Sc4Mg3CdSb4Te4 (space group P4/mmm) by r2SCAN+rVV10 → net moment per formula unit 0.00 μB